Calculated properties

cubic double perovskite barium gadolinium niobate / DFT (r2SCAN) / cell volume (40 atoms) 618.8 Å³ / volume per atom 15.47 Å³
Ti5InGa2 in I4/mcm / DFT (r2SCAN) / conventional cell volume 558.7 Å³ / number of atoms in the cell 32 / volume per atom 17.46 Å³